At the DFT (r2SCAN) level, a freestanding sheet of MoReS₄ [Pc] (1 layer) shows an electronic density of states near the Fermi level (within about 0.2 eV) of 0.567 states/eV per atom.
At the DFT (r2SCAN) level, Y₅AuSe₄ [I4/m] shows a plasma energy ħω_p of 1.92 eV, a square root of the mean-square Fermi velocity of 3.54 ×10⁵ m/s, a λ × ρ0 of 50.7 ×10⁻¹⁶ Ω m², a smallest intraband plasma frequency of 1.47 eV, a ħω_p (max) of 2.11 eV and a ρ0λ along the best axis of 43.1 ×10⁻¹⁶ Ω m².
At the DFT (r2SCAN) level, SrMgAu2In [I-4m2] shows an electronic density of states at the Fermi level N(EF) of 0.52 per eV per atom.
At the DFT (r2SCAN) level, Pd2HfSb [P4/mmm] shows a ħω_p (intraband, unscreened) of 4.98 eV, a smallest eigenvalue of the unscreened plasma frequency tensor of 2.79 eV, a lowest plasmon energy ħω_pl of 14.97 eV, a solar absorptance of an opaque sample of 44 %, a visible light transmission (VLT) through a 10 nm film of 21 % and a hyperbolic bandwidth of 0.15 eV.
According to non-SCC DFTB (tight binding), β-cristobalite silica [I4̄2d] (+4.5% biaxial strain in the (110) plane, other dimensions held) has a lowest zone-center optical phonon frequency (negative if imaginary) of 105.3 cm-1.
According to r2SCAN+rVV10, Fm-3m NaBr(100) on Fm-3m RbH(100) has a work of separation of 0.343 J/m², a minimum distance across the interface d_min of 2.84 Å and an interface dipole (ID) of 1.88 eV.
According to r2SCAN+rVV10, P3̄m1 praseodymium(III) oxide (0001) on top of R3̄m RbErO₂(0001) has a work of separation of 0.22 J/m², a minimum distance across the interface d_min of 3.33 Å and an interface dipole (ID) of 0.56 eV.
According to DFT (PBEsol), Sr₂CdPSb [Cmc2₁] has a bulk elastic modulus of 42 GPa.
At the DFT (r2SCAN) level, Ti4RhCu [P4/mmm] shows a 3d-projected local density of states at the Fermi level per eV per titanium atom of 0.46, a 4d-projected local density of states at the Fermi level per eV per rhodium atom of 0.21 and a 3d-projected local density of states at the Fermi level per eV per copper atom of 0.094.
At the PBE0 level, H at an interstitial site (Hᵢ) in cubic boron nitride shows a (+/0) donor level above the valence band of 4.31 eV and an acceptor ionization energy (0/−) of 4.35 eV.
According to r2SCAN+U+rVV10, CsMnICl₆ [C2] has a distance to the convex hull of 140 meV/atom, a crystal density of 3.10 g/cc and a DFT+SOC formation energy of -1.094 eV/atom.
According to DFT (r2SCAN), LaCoPdAs2 [P4/nmm] has a bulk elastic modulus of 128 GPa.
According to DFT (r2SCAN), CaZnSn(101̄0) [P6₃/mmc] (terminated by half a plane of Ca, with ZnSn beneath) has a mean in-plane tensile surface stress of -0.1 N/m.
At the HSE06 + SOC level, conduction-band electrons in LiAsF₆·3H₂O [P6₃mc] shows a thermopower S with 1e+18 carriers/cm³ at 300 K of -482 μV/K, a thermopower S with 1e+19 carriers/cm³ at 300 K of -287 μV/K, a thermopower S with 1e+20 carriers/cm³ at 300 K of -116 μV/K and a thermopower S with 1e+21 carriers/cm³ at 300 K of -28 μV/K.
According to hybrid DFT (HSE06), chalcopyrite copper gallium sulfide (+1.5% biaxial strain in the (001) plane, other dimensions held) has a calculated Eg of 2.02 eV. When unstrained CuGaS2 (chalcopyrite, I-42d) is measured, the band gap is 2.5 eV.
At the r2SCAN+rVV10 level, Bi₃As [R3m] shows a ħω_p (intraband, unscreened) of 1.83 eV, a smallest eigenvalue of the unscreened plasma frequency tensor of 1.73 eV, a lowest plasmon energy ħω_pl of 14.86 eV, a −ε′/ε″ (633 nm) of 0.13, a solar absorptance of an opaque sample of 30 % and a visible light transmission (VLT) through a 10 nm film of 8 %.
According to DFT (PBEsol), La₃Zn₂Ga [P4/mmm] (-0.75% biaxial strain in the (100) plane) has a lowest zone-center optical phonon frequency (negative if imaginary) of 61.91 cm-1.
At the r2SCAN+rVV10 level, germanium silicon bismuth oxide glass (Ge₀.₇₂Si₀.₁₅Bi₀.₁₃O₁.₉₃₅) (remark: a learned potential made the glass; the cells have voids) shows a harmonic heat capacity at 100 K of 0.201 kJ/(kg K), a harmonic heat capacity at 150 K of 0.286 kJ/(kg K), a harmonic heat capacity at 200 K of 0.351 kJ/(kg K), a harmonic heat capacity at 250 K of 0.404 kJ/(kg K), a harmonic heat capacity at 300 K of 0.446 kJ/(kg K) and a harmonic heat capacity at 400 K of 0.506 kJ/(kg K).
At the DFT (r2SCAN) level, Ti₂Rh₅Pt [Pbam] shows a Vzz at the Ti nucleus of 0.08 ×10²¹ V/m², an asymmetry parameter η of the Ti EFG tensor of 0.66, a magnitude of e²qQ/h at the Ti site of 0.451 MHz and a highest pure quadrupole resonance frequency of titanium of 0.092 MHz.
According to r2SCAN+rVV10, K₂Ag₂ThTe₄ [C2/m] has a distance to the convex hull of 0.0 meV/atom, a cohesive energy (E_coh) of 3.77 eV/atom, a crystal density of 5.93 g/cc and a DFT+SOC formation energy of -1.039 eV/atom.
At the DD-RSH-CAM level, a Si-on-Mg antisite defect (SiMg) in high-temperature clinoenstatite (magnesium metasilicate) (site 4e at 0 0.1 0.25) (remark: further charges may be stable) shows a (2+/+) double donor level above the valence band of 5.98 eV, a (2+/+) double donor level below the conduction band of 3.10 eV, a (+/0) donor level above the valence band of 6.25 eV and a donor ionization energy (+/0) of 2.83 eV.
According to hybrid DFT (HSE06), a Be-on-Al antisite defect (BeAl) in BeAl₂SiN₄ [I4̄2m] (remark: further charges may be stable) has an acceptor ionization energy (0/−) of 1.08 eV and a (0/−) acceptor level below the conduction band of 3.61 eV.
At the r2SCAN+U level, RaSrCu3AmO7 [Pmm2] shows an electronic density of states at the Fermi level N(EF) of 0.37 per eV per atom.
According to DFT (r2SCAN), KLuZnSe₃ [Cmcm] has a bulk elastic modulus of 28 GPa.
At the r2SCAN + SOC level, LuY₁₅O₂₄ [C2] shows a valence-band spin splitting Δv of 35 meV and a CB spin splitting of 0.00 meV.
According to DFT (r2SCAN), YPt₂Si [Pnma] has an atomic volume of 17.4 Å³ per atom.
At the SevenNet-l3i5 (machine-learned potential) level, LaIrPtSi2 [P4/nmm] (remark: without LO-TO splitting) shows an ω_max(Γ) of 355 cm-1.
According to r2SCAN shifted to the HSE06 gap, CsRb₂ZnH₅ [I4/mcm] has a direct optical absorption onset E_onset at 1 μm⁻¹ of 4.00 eV, a calculated optical absorption onset relative to Eg of 0.12 eV, a direct optical absorption onset E_onset at 10 μm⁻¹ of 5.14 eV, an α_dir(589 nm) of 0.00 per μm and an ideal solar cell efficiency η (thickness L = 0.5 μm, direct absorption) of 0.0 %.
According to DFT (PBEsol), AgCuAsO₄ [I4̄] has a lowest zone-center optical phonon frequency (negative if imaginary) of 71.89 cm-1.
According to r2SCAN+rVV10, C₁₃H₂₂B₂N₂Zn [P1̄] has a distance to the convex hull of 253 meV/atom, a cohesive energy (E_coh) of 4.45 eV/atom and a crystal density of 1.40 g/cc.
According to DFT (r2SCAN), Co₄IrAl₅ [P4/mmm] has a shear modulus of elasticity of 131 GPa, an E-modulus of 321 GPa, a transverse contraction ratio of 0.23, a crystal density of 7.91 g/cc, a bulk modulus (K) of 196 GPa and an A^U of 0.22.
At the r2SCAN+rVV10 level, gibbsite (aluminum hydroxide) shows a 3p orbital population per Al atom (occupied states) of 0.7, an Al 3p-band center vs. VBM (occupied states) of -3.81 eV, a 2p orbital population per O atom (occupied states) of 5.1, an O 2p-band center vs. VBM (occupied states) of -2.67 eV, a 1s orbital population per H atom (occupied states) of 0.3 and a H 1s-band center vs. VBM (occupied states) of -5.54 eV.